Calculated properties

Task: estimate the r2SCAN result for LaAuAs (P63/mmc).
Answer: E_hull 75 meV atom⁻¹, cohesive energy Ec 4.56 eV atom⁻¹, density of states at the Fermi level 0.09 per eV per atom, Sommerfeld parameter γ from the bare DOS at EF 0.66 mJ/(mol K²), crystallographic density Dx 9.42 g/cm³ and E_form (SOC) -1.163 eV atom⁻¹

Task: estimate the r2SCAN result for YNi4Pd8 (I4/mmm).
Answer: E_hull 29 meV atom⁻¹, cohesive energy Ec 4.53 eV atom⁻¹, density of states at the Fermi level 0.73 per eV per atom, Sommerfeld parameter γ from the bare DOS at EF 22.5 mJ/(mol K²) and crystallographic density Dx 10.24 g/cm³